Computed values

Q: What does r2SCAN+rVV10 give for CsSeCN in Pnma, no. 62?
A: The vibrational free energy F_vib at T = 50 K is 63 meV per atom, the vibrational free energy F_vib at T = 100 K is 56 meV per atom, the vibrational free energy F_vib at T = 200 K is 31 meV per atom, the vibrational free energy F_vib at T = 298 K is -4 meV per atom, the vibrational free energy F_vib at T = 600 K is -147 meV per atom and the vibrational free energy F_vib at T = 1000 K is -392 meV per atom.

Task: estimate the r2SCAN meta-GGA result for ordered TiGe0.5Si1.5 in Pmmn, no. 59.
Answer: vibrational free energy F_vib at T = 50 K 49 meV per atom, vibrational free energy F_vib at T = 100 K 48 meV per atom, vibrational free energy F_vib at T = 200 K 38 meV per atom, vibrational free energy F_vib at T = 298 K 20 meV per atom, vibrational free energy F_vib at T = 600 K -77 meV per atom and vibrational free energy F_vib at T = 1000 K -263 meV per atom

Task: estimate the r2SCAN meta-GGA result for K3AuSn4 in Pmmn, no. 59.
Answer: vibrational free energy F_vib at T = 50 K 15 meV per atom, vibrational free energy F_vib at T = 100 K 5 meV per atom, vibrational free energy F_vib at T = 200 K -28 meV per atom, vibrational free energy F_vib at T = 298 K -74 meV per atom, vibrational free energy F_vib at T = 600 K -258 meV per atom and vibrational free energy F_vib at T = 1000 K -562 meV per atom

Q: What does r2SCAN+U give for murdochite-type Ni6MnO8?
A: The vibrational free energy F_vib at T = 50 K is 66 meV per atom, the vibrational free energy F_vib at T = 100 K is 65 meV per atom, the vibrational free energy F_vib at T = 200 K is 58 meV per atom, the vibrational free energy F_vib at T = 298 K is 43 meV per atom, the vibrational free energy F_vib at T = 600 K is -37 meV per atom and the vibrational free energy F_vib at T = 1000 K is -199 meV per atom.

Task: estimate the r2SCAN meta-GGA result for SmRuAsO in P4/nmm, no. 129.
Answer: vibrational free energy F_vib at T = 50 K 42 meV per atom, vibrational free energy F_vib at T = 100 K 39 meV per atom, vibrational free energy F_vib at T = 200 K 24 meV per atom, vibrational free energy F_vib at T = 298 K 0.0 meV per atom, vibrational free energy F_vib at T = 600 K -117 meV per atom and vibrational free energy F_vib at T = 1000 K -330 meV per atom

Q: What does r2SCAN+rVV10 give for Ba3NbP3O in Pnma, no. 62?
A: The vibrational free energy F_vib at T = 50 K is 35 meV per atom, the vibrational free energy F_vib at T = 100 K is 31 meV per atom, the vibrational free energy F_vib at T = 200 K is 10 meV per atom, the vibrational free energy F_vib at T = 298 K is -20 meV per atom, the vibrational free energy F_vib at T = 600 K is -156 meV per atom and the vibrational free energy F_vib at T = 1000 K is -394 meV per atom.

Q: What does r2SCAN meta-GGA give for PdIr2F9 in P321, no. 150?
A: The vibrational free energy F_vib at T = 50 K is 52 meV per atom, the vibrational free energy F_vib at T = 100 K is 49 meV per atom, the vibrational free energy F_vib at T = 200 K is 36 meV per atom, the vibrational free energy F_vib at T = 298 K is 13 meV per atom, the vibrational free energy F_vib at T = 600 K is -94 meV per atom and the vibrational free energy F_vib at T = 1000 K is -293 meV per atom.

Task: estimate the r2SCAN meta-GGA result for Bi2MgO4 in C2/m, no. 12.
Answer: vibrational free energy F_vib at T = 50 K 53 meV per atom, vibrational free energy F_vib at T = 100 K 51 meV per atom, vibrational free energy F_vib at T = 200 K 37 meV per atom, vibrational free energy F_vib at T = 298 K 16 meV per atom, vibrational free energy F_vib at T = 600 K -88 meV per atom and vibrational free energy F_vib at T = 1000 K -283 meV per atom